Computed values

trigonal calcium manganese phosphide CaMn2P2 [P-3m1, trigonal] / r2SCAN (remark: other calculations of this phase find no net moment) / magnetic moment 4.77 μB per formula unit